DFT results

SrCaY2Au4Zn4 in C2/m, No. 12 (+2.4% (001) biaxial strain, out-of-plane dimension fixed) was studied in HISS, where its strain energy per atom equals 10.88 meV/atom and its direction-averaged in-plane stress σip (positive for tension) equals 3.033 GPa. Hg2Zn3Se4Te in R3m, No. 160 (biaxially strained by -0.5% in the (0001) plane) was studied in r2SCAN, where its strain energy per atom equals 0.402 meV/atom and its direction-averaged in-plane stress σip (positive for tension) equals -0.487 GPa. Within r2SCAN, AlB4N5 in Imm2, No. 44 (biaxially strained by +1% in the (001) plane) is found to have a strain energy per atom of 2.660 meV/atom and a direction-averaged in-plane stress σip (positive for tension) of 6.734 GPa. Within mBEEF, rock-salt SrS in Fm-3m, No. 225 ([111] axis strained by +1.6%, remaining dimensions unchanged) is found to have a strain energy per atom of 1.571 meV/atom and a tension-positive uniaxial stress of 1.403 GPa. Within r2SCAN, B5N4P in I-4, No. 82 (uniaxial [001] strain of +2.4%) is found to have a strain energy per atom of 7.124 meV/atom and a tension-positive uniaxial stress of 14.07 GPa. Within PET-OMat-S (machine-learned potential), hexagonal WO3 in P6/mmm, No. 191 (+3.38% shear deformation between [1-100] and [0001]) is found to have a strain energy per atom of 3.271 meV/atom and a shear stress τ of 1.986 GPa. Ti4Mn3Ru in Pmmm (-1.6% biaxial strain in the (001) plane) was studied in PET-OMat-S (machine-learned potential), where its strain energy per atom equals 5.791 meV/atom and its direction-averaged in-plane stress σip (positive for tension) equals -4.345 GPa. LaPtSbO6 in P312, No. 149 (biaxially strained by -0.8% in the (0001) plane) was studied in MACE-MPA-0 (machine-learned potential), where its strain energy per atom equals 1.205 meV/atom and its direction-averaged in-plane stress σip (positive for tension) equals -1.698 GPa. Within PBEsol, YScN2 in Pmmn, No. 59 (biaxially strained by +1.5% in the (001) plane) is found to have a strain energy per atom of 6.978 meV/atom and a direction-averaged in-plane stress σip (positive for tension) of 5.991 GPa. K3InBr4 in I4/mmm, No. 139 (biaxially strained by +2.4% in the (001) plane) was studied in PBEsol, where its strain energy per atom equals 4.902 meV/atom and its direction-averaged in-plane stress σip (positive for tension) equals 0.871 GPa. CuO in F-43m (+1.2% uniaxial strain along [110]) was studied in MACE-MPA-0 (machine-learned potential), where its strain energy per atom equals 0.051 meV/atom and its tension-positive uniaxial stress equals 0.039 GPa. Within r²SCAN-L, Mg2GeO4 in Fd-3m (+3.6% uniaxial strain along [001]) is found to have a strain energy per atom of 7.267 meV/atom and a tension-positive uniaxial stress of 7.539 GPa. Within PBEsol, InNbO4 in P2/c, No. 13 (biaxially strained by -2% in the (001) plane) is found to have a strain energy per atom of 9.015 meV/atom and a direction-averaged in-plane stress σip (positive for tension) of -5.832 GPa. Cd3ZnS3Te in P3m1, No. 156 (biaxially strained by -1.5% in the (0001) plane) was studied in PET-OMat-S (machine-learned potential), where its strain energy per atom equals 2.930 meV/atom and its direction-averaged in-plane stress σip (positive for tension) equals -1.178 GPa. cristobalite-type PNO in I2_12_12_1, No. 24 ([100] axis strained by +1.6%, remaining dimensions unchanged) was studied in PBEsol, where its strain energy per atom equals 1.204 meV/atom and its tension-positive uniaxial stress equals 1.912 GPa. Within r²SCAN+D3(BJ), C4H5N3O5 in P-1, No. 2 (biaxially strained by -1.5% in the (001) plane) is found to have a strain energy per atom of 0.524 meV/atom and a direction-averaged in-plane stress σip (positive for tension) of -0.640 GPa. Within PBEsol+D3, CsK4CuO2Se in P4/mmm, No. 123 (uniaxial [001] strain of -0.75%) is found to have a strain energy per atom of 0.310 meV/atom and a tension-positive uniaxial stress of -0.452 GPa. LaMoN3 in P2_1/m, No. 11 (biaxially strained by -1% in the (001) plane) was studied in r2SCAN, where its strain energy per atom equals 2.058 meV/atom and its direction-averaged in-plane stress σip (positive for tension) equals -1.866 GPa. Within PET-MAD-S 1.6 (machine-learned potential), Ta2WSiC4 in P3m1, No. 156 (+2.25% (0001) biaxial strain, out-of-plane dimension fixed) is found to have a strain energy per atom of 18.28 meV/atom and a direction-averaged in-plane stress σip (positive for tension) of 9.739 GPa. beta-MoSi2 in P6_222, No. 180 (uniaxial [0001] strain of -1.5%) was studied in PBEsol, where its strain energy per atom equals 3.666 meV/atom and its tension-positive uniaxial stress equals -5.963 GPa. Ta2B in I4/mcm (+1.5% biaxial strain in the (001) plane) was studied in PET-OMAD-S (machine-learned potential), where its strain energy per atom equals 7.703 meV/atom and its direction-averaged in-plane stress σip (positive for tension) equals 6.111 GPa. Within HSEsol, SbTe5 in P2/m, No. 10 (biaxially strained by +2% in the (001) plane) is found to have a strain energy per atom of 3.013 meV/atom and a direction-averaged in-plane stress σip (positive for tension) of 0.846 GPa. Within PET-OMAD-S+D3(BJ) (machine-learned potential), 2H-WS2 in P6_3/mmc, No. 194 ([1-100] axis strained by -4.5%, remaining dimensions unchanged) is found to have a strain energy per atom of 30.19 meV/atom and a tension-positive uniaxial stress of -13.62 GPa. BaCaNi in P21/m (+2% uniaxial strain along [100], other dimensions held) was studied in PBEsol, where its strain energy per atom equals 1.096 meV/atom and its tension-positive uniaxial stress equals 0.503 GPa. Within PET-OMat-S (machine-learned potential), Ba2Mg2Sb3 in C2/m (+0.5% uniaxial strain along [001]) is found to have a strain energy per atom of 0.134 meV/atom and a tension-positive uniaxial stress of 0.259 GPa. TiSn3S8 in R-3m, No. 166 (+2% (11-20) biaxial strain, out-of-plane dimension fixed) was studied in PBEsol, where its strain energy per atom equals 4.779 meV/atom and its direction-averaged in-plane stress σip (positive for tension) equals 1.938 GPa. Within CHGNet 0.3.0 (machine-learned potential), V5MnFe4 in P4/mmm, No. 123 (biaxially strained by -1.5% in the (001) plane) is found to have a strain energy per atom of 3.204 meV/atom and a direction-averaged in-plane stress σip (positive for tension) of -3.010 GPa. 2H-Si (+3% shear deformation between [1-100] and [0001]) was studied in r2SCAN, where its strain energy per atom equals 3.020 meV/atom and its shear stress τ equals 1.599 GPa. Within MEAM (force field), VPt3 in Pm-3m (-1.5% uniaxial strain along [001]) is found to have a strain energy per atom of 1.624 meV/atom and a tension-positive uniaxial stress of -2.589 GPa. Within PET-OMat-S (machine-learned potential), ScGaAlN3 in I4mm (+1.6% uniaxial strain along [001]) is found to have a strain energy per atom of 1.757 meV/atom and a tension-positive uniaxial stress of 3.374 GPa.